Computed values

Within PBEsol, Co3In2 (#164) is found to have a unit-cell volume (Z = 1) of 76.11 Å³.
Within r2SCAN+D3(BJ)-ATM, ZnV2N4 (#227) is found to have a unit-cell volume (56 atoms) of 555.9 Å³.
CdHg2S3 (Cm) was studied in PBEsol, where its unit-cell volume (24 atoms) equals 606.7 Å³.
Within r2SCAN, MgGa9Al2 (#191) is found to have a unit-cell volume (Z = 1) of 214.2 Å³.
thio-LISICON Li4GeS4 was studied in HSE06, where its unit-cell volume (Z = 4) equals 670.0 Å³.
CdS2 (#58) was studied in r2SCAN, where its unit-cell volume equals 131.0 Å³ and its number of formula units Z equals 2.
Within r2SCAN+D3(BJ), AlGeS3 (#162) is found to have a unit-cell volume (10 atoms) of 200.6 Å³ and a volume per atom of 20.06 Å³.
SrCaAuAs (#216) was studied in LDA, where its unit-cell volume (Z = 4) equals 381.0 Å³.
Na3LiU3S8 (#166) was studied in r2SCAN, where its unit-cell volume (hexagonal axes, 45 atoms) equals 1081 Å³ and its volume per atom equals 24.02 Å³.
Within PBE, Cr3Be (#223) is found to have a unit-cell volume of 85.28 Å³, a number of atoms in the cell of 8 and a volume per atom of 10.66 Å³.
CsLiF2 (I-42d) was studied in r2SCAN+rVV10, where its unit-cell volume equals 270.1 Å³ and its number of formula units Z equals 4.
SrCuF6 (R-3m) was studied in PBEsol, where its unit-cell volume (hexagonal axes) equals 295.7 Å³ and its number of formula units Z equals 3.
RbK7ZnSn (#40) was studied in r2SCAN, where its unit-cell volume equals 2412 Å³ and its number of atoms in the cell equals 40.
Rh2TaSbO8 (#44) was studied in r2SCAN, where its unit-cell volume (24 atoms) equals 269.0 Å³.
Within r2SCAN, Er4Y3Ir2Po2 (#44) is found to have a unit-cell volume of 598.2 Å³ and a number of atoms in the cell of 22.
Within PBEsol, ScTiGe (#62) is found to have a unit-cell volume of 216.5 Å³ and a number of formula units Z of 4.
TiMnGe (#189) was studied in r2SCAN, where its unit-cell volume (Z = 3) equals 137.3 Å³.
HfMoO4 (Cmmm) was studied in r2SCAN, where its unit-cell volume equals 144.7 Å³ and its number of atoms in the cell equals 12.
Within PBE+U, Mg2GdCu9 (#194) is found to have a unit-cell volume (24 atoms) of 358.3 Å³ and a volume per atom of 14.93 Å³.
SiF4 (I-43m) was studied in r2SCAN+D3(BJ) (remark: doubtful: two programs disagree under rVV10), where its unit-cell volume equals 148.3 Å³ and its number of atoms in the cell equals 10.
Within MACE-MPA-0 (machine-learned potential), La4Cu4S7O (#160) is found to have a unit-cell volume (hexagonal axes, 48 atoms) of 1303 Å³.
LaTaO4 (#15) was studied in vdW-DF-cx, where its unit-cell volume equals 328.9 Å³ and its number of atoms in the cell equals 24.
MnPd5 (#189) was studied in r2SCAN (remark: not the ground state), where its unit-cell volume (6 atoms) equals 89.77 Å³ and its volume per atom equals 14.96 Å³.
Within SCAN, NbRuIrMo (#47) is found to have a unit-cell volume (4 atoms) of 59.98 Å³ and a volume per atom of 14.99 Å³.
Within r2SCAN, TiMoSb (I4/mmm) is found to have a unit-cell volume of 234.4 Å³, a number of atoms in the cell of 12 and a volume per atom of 19.53 Å³.
BaCa4O5 (#12) was studied in r2SCAN, where its unit-cell volume equals 305.7 Å³ and its number of formula units Z equals 2.
Within PBEsol, NbSi2C3 (Imm2) is found to have a unit-cell volume (12 atoms) of 137.8 Å³.
Within r2SCAN+D3(BJ), Ta5Sn (#65) is found to have a unit-cell volume (12 atoms) of 218.3 Å³ and a volume per atom of 18.19 Å³.
Within r2SCAN+rVV10, TmLi2In (#225) is found to have a unit-cell volume of 323.0 Å³ and a number of formula units Z of 4.
Within r2SCAN, Zr4PtGa (#97) is found to have a unit-cell volume of 243.3 Å³ and a number of atoms in the cell of 12.
Ag6Cu3F14 (#1) was studied in r2SCAN+U, where its unit-cell volume equals 312.8 Å³, its number of atoms in the cell equals 23 and its volume per atom equals 13.60 Å³.
Within r2SCAN, InWN3 (#148) is found to have a unit-cell volume (hexagonal axes) of 362.4 Å³ and a number of atoms in the cell of 30.